| Compound | Symmetry | Case | Functional | Result |
|---|---|---|---|---|
| wurtzite ZnO | No. 186 | Al–vacancy defect pair (Al_Zn–V_O) | r2SCAN | metastable (2+/3+) level relative to the valence band maximum 0.88 eV; metastable (+/2+) level relative to the valence band maximum 0.41 eV |
| m-HfO2 | - | Al–Mg defect pair (Al_Hf–Mg_Hf) | r2SCAN | metastable (3-/2-) level relative to the valence band maximum 0.99 eV |
| monoclinic Ga2O3 | - | C–H defect pair (C_O–H_i) | HSE06 | metastable (0/+) level relative to the valence band maximum 2.79 eV; metastable donor ionization energy (0/+) 1.40 eV; metastable acceptor ionization energy (-/0) 2.45 eV; metastable (-/0) level's depth below the conduction band minimum 1.73 eV |